Computed values

* kyawthuite (BiSbO4), N incorporated on the O sublattice, 8f site at (0.19, 0.46, 0.68), most favorable growth conditions for the defect: r2SCAN with HSE06 band edges defect formation energy ΔHD,q (q = +1, EF = EV) 2.04 eV, defect formation energy ΔHD,q (q = 0, EF = EV) 3.29 eV, defect formation energy ΔHD,q (q = -1, EF = EV) 5.37 eV
* CaAu2AgZn2 (P-3m1, no. 164), (0001) biaxial strain, ε = -1%: BEEF-vdW density of electronic states g(E) within roughly 0.2 eV on either side of the Fermi level 0.398 states/eV per atom, average in-plane normal stress (+ tensile, − compressive) -1.211 GPa
* orthorhombic MgB12C2: r2SCAN+rVV10 K0 237 GPa
* GaTeH (P-1): r2SCAN+rVV10 calculated E_gap 1.4 eV
* Fe0.71Co0.18Nb0.11 metallic glass: DFT (r2SCAN) (remark: a learned potential made the glass; some cells are partly ordered) isochoric specific heat capacity from harmonic phonons at 100 K 0.235 J/g·K, isochoric specific heat capacity from harmonic phonons at 150 K 0.311 J/g·K, isochoric specific heat capacity from harmonic phonons at 200 K 0.349 J/g·K, isochoric specific heat capacity from harmonic phonons at 250 K 0.369 J/g·K, isochoric specific heat capacity from harmonic phonons at room temperature 0.381 J/g·K, isochoric specific heat capacity from harmonic phonons at 400 K 0.394 J/g·K
* VMn6Ge (P4/mmm, no. 123): DFT (r2SCAN) optical reflectivity R at 450 nm 44 %, optical reflectivity R at 550 nm 43 %, optical reflectivity R at 633 nm 48 %, optical reflectivity R at 650 nm 48 %
* Pr2CoPtO6 (P2_1/c, no. 14): r2SCAN+U net moment of the non-4f electrons 0.00 μB per formula unit
* Ca2W2N5 (C2/m, no. 12): DFT (r2SCAN) visible light transmittance of a 10 nm film 72 %, energy width ΔE of the hyperbolic window 0.57 eV, average interband contribution to Im(ε) in the 800–2500 nm range 1.2
* ScNbIr2Bi2 (Pmn2_1, no. 31): DFT (r2SCAN) K0 141 GPa
* MoAl31Bi16Sb16 (C2, no. 5): r2SCAN+rVV10 ρ 5.29 g/cc, formation energy ΔEcp relative to the most competing phases 89 meV atom⁻¹, energy of cohesion 3.30 eV atom⁻¹
* SrAu4Cd2 (I4/mmm): DFT (r2SCAN) (remark: metallic, and in good metals electrons carry most of the heat) Wiedemann–Franz estimate of κe at room temperature 53 W m⁻¹ K⁻¹, ratio of bulk to shear moduli (K/G) 3.59, speed of sound (longitudinal) 3.11 km s⁻¹, transverse elastic wave velocity vt 1.40 km s⁻¹, vm 1.58 km s⁻¹, Debye temperature 170 K, lower limit of lattice thermal conductivity 0.43 W m⁻¹ K⁻¹
* Mg6Ir2Cu (P-3m1): DFT (r2SCAN) resistivity × MFP, worst axis 16.7 ×10⁻¹⁶ Ω m²
* cyanospinel K2Cd(CN)4: r2SCAN+rVV10 a-axis lattice constant 12.763 Å; vs experiment: a = 12.87 Å (H1_1 (spinel type), diffraction)
* Cs2LiTlCl6 (Fm-3m), +1.5% biaxial strain in the (001) plane: DFT (PBEsol) calculated E_gap 1.6 eV
* CaPtSe3 (P6_3/mmc, no. 194): DFT (r2SCAN) density of electronic states g(E) within roughly 0.2 eV on either side of the Fermi level 0.096 states/eV per atom
* Li5CoSeO2 (P4/mmm): DFT (PBEsol) K0 53 GPa
* TiCrMo2C2N2 (P3m1, no. 156), 1/1 superlattice: PET-OMat-S (machine-learned potential) elastic Debye temperature θD 808.5 K
* Cr3Ni5 (Cmmm): DFT (r2SCAN) wavelength at the reflectance minimum 670 nm, reflectivity at the dip 55 %
* BaMgAg2In2 (P-3m1, no. 164): DFT (r2SCAN) average Bader volume of Ba 31.2 Å^3, average Bader volume of Mg 7.4 Å^3, average Bader volume of Ag 29.4 Å^3, average Bader volume of In 31.2 Å^3
* ordered Zr0.5Ti2.5Te2 (Cmmm, no. 65): BEEF-vdW density of electronic states g(E) within roughly 0.4 eV on either side of the Fermi level 0.858 states/eV per atom, formation energy referenced to the I4/mmm phases of Zr3Te2 and Ti3Te2 16.59 meV atom⁻¹
* Al2Se3 (P3m1), sheet, 1 layer: r2SCAN+D3(BJ) calculated E_gap 1.8 eV; vs experiment: bulk Al2Se3 (wurtzite, P63mc): band gap 3.1 eV (298 K)
* Mg4Cu3Au (P4/mmm): DFT (r2SCAN) PDOS(EF) of copper 3d orbitals per eV per atom of Cu 0.054, PDOS(EF) of gold 5d orbitals per eV per atom of Au 0.042
* Ba3SrNb2O9 (P-3m1, no. 164), (0001) slab, a half layer of Sr termination above BaO3, from the bulk band edges: hybrid DFT (HSE06) CBM depth below vacuum -1.0 eV
* ScAl3(110) [Pm-3m] on a ZnAl2Te4(100) [I-4] substrate: r2SCAN+rVV10 (remark: this method failed a lab check: work of separation) ideal work of separation 0.92 J/m²